Computed values

a-B-Si-Ca-O (cation ratio B:Si:Ca = 38:37:25); r²SCAN with HSE06's shift (remark: a learned potential made the glass); calculated Tauc gap: 6.698 eV; index of refraction at 633 nm: 1.547
amorphous germanium-antimony-selenium (12 at.% Ge, 34 at.% Sb and 54 at.% Se); r²SCAN with HSE06's shift (remark: a learned potential made the glass; this method failed a lab check: Tauc gap, between like materials); calculated Tauc gap: 1.118 eV
a-B-Si-Sr-O (cation ratio B:Si:Sr = 64:31:5); r²SCAN with HSE06's shift (remark: a learned potential made the glass); calculated Tauc gap: 7.623 eV; index of refraction at 633 nm: 1.482
a-(Zr$_{0.65}$Ti$_{0.35}$)O$_2$; r²SCAN with HSE06's shift (remark: a learned potential made the glass); calculated Tauc gap: 4.282 eV; index of refraction at 633 nm: 2.263
amorphous Si75Zr18Al7 oxynitride with 50% N; r²SCAN with HSE06's shift (remark: a learned potential made the glass); calculated Tauc gap: 3.678 eV; index of refraction at 633 nm: 1.950
amorphous Hf64La36 oxynitride with 28% N; r²SCAN with HSE06's shift (remark: a learned potential made the glass); calculated Tauc gap: 3.714 eV; index of refraction at 633 nm: 2.266
a-Si-Al-B-O (cation ratio Si:Al:B = 48:33:19); r²SCAN with HSE06's shift (remark: a learned potential made the glass); calculated Tauc gap: 6.930 eV; index of refraction at 633 nm: 1.522
a-Al-Nb-O (cation ratio Al:Nb = 61:39); r²SCAN with HSE06's shift (remark: a learned potential made the glass); calculated Tauc gap: 4.26 eV; index of refraction at 633 nm: 1.932